Computed values

We ran DFT-r2SCAN on MgHf12In3 (space group No. 123) and found that its interband contribution to ε2 at 3 eV is 13 and its interband contribution to ε2 at 5 eV is 6.8.
When Ag2InF5 (space group No. 63) (-0.5% biaxial strain in the (010) plane) is calculated with SevenNet-0+D3(BJ) (machine-learned potential), the cell volume per atom is 18 Å³ per atom.